r2SCAN meta-GGA predicts that an indium contact to Ga2AsSb(110) has an interface energy of 0.31 J/m².
r2SCAN meta-GGA gives tetragonal Ir2RuTi (space group P4/mmm, No. 123) a reflectance (450 nm) of 68 %, a reflectance (550 nm) of 61 %, a reflectance (633 nm) of 57 % and a reflectance (650 nm) of 57 %.
r2SCAN with HSE06 band edges gives the Tm_In defect in tetragonal InCuSiS4 (space group I-4, No. 82) (in the growth that favours it most) a formation energy with Fermi level at valence band top (charge +1) of 0.92 eV, a formation energy with Fermi level at valence band top (charge 0) of 0.95 eV, a formation energy with Fermi level at valence band top (charge -1) of 3.70 eV and a formation energy with Fermi level at valence band top (charge -2) of 6.20 eV.
r2SCAN+U predicts that NiRhF4 (space group P-1) has a shear modulus of 40.7 GPa, a Young's modulus of 108 GPa, a Poisson ratio of 0.33, a density of 5.66 g/cm³, a hydrostatic bulk modulus of 101 GPa and a universal anisotropy index of 1.5.
r2SCAN meta-GGA predicts that Ag3Pd3GaO8 (space group C2/m) has a mean Bader charge (Ag) of 0.58 e, a mean Bader charge (Pd) of 1.34 e, a mean Bader charge (Ga) of 1.96 e and a mean Bader charge (O) of -0.97 e.
r2SCAN meta-GGA gives monoclinic MgAt2O6 (space group P21, No. 4) a mean Bader charge (Mg) of 1.77 e, a mean Bader charge (At) of 2.78 e and a mean Bader charge (O) of -1.22 e.
r2SCAN meta-GGA gives orthorhombic SmSeO3Cl (space group Pnma, No. 62) a hole Frohlich coupling of 8.20 and a mean longitudinal polar phonon of 42 meV.
r2SCAN meta-GGA gives the Te_Si defect in O0.6667Si0.3333 glass (mean over sites, Fermi level at the valence band's top, against trigonal Te and Si) (remark: the same calculation in HSE06 failed its lab check; a learned potential made the glass) a formation energy (charge +2) of 6.88 eV, a formation energy (charge +1) of 6.25 eV, a formation energy (charge 0) of 6.68 eV and a formation energy (charge -1) of 11.52 eV.